Calculated properties

formula & symmetry & method & net magnetic moment [μB per atom] \\
\hline
ZrWRe$_{2}$N$_{6}$ & C2 & r2SCAN & 0.00 \\